LDA run on Hf2Zr4Ga3O3 (space group P1) (remark: doubtful: it includes the strain energy of another functional's geometry) finished: enthalpy of mixing ΔH_mix from the R3m end members Hf2GaO and Zr2GaO = 0.729 meV atom⁻¹